DFT results

Compound  Symmetry  System  Functional  V/N [Å³/atom]
tetragonal CoAlGe  P4/nmm  -  DFT-r2SCAN  14
PSe3Cl  P21  -  r²SCAN+rVV10  29
orthorhombic CaMnNI  Pmmn  -  DFT-r2SCAN  22
InGaZnO4  R3m  -3% uniaxial strain along [11-20]  LC-ωPBE  11